First-principles data

According to r2SCAN meta-GGA, Ag3SnP7 (P21/m) (at 300 K) has a median free path (heat carriers) of 82 nm, a median speed (heat carriers) of 2.4 km/s and a median lifetime (heat carriers) of 28 ps.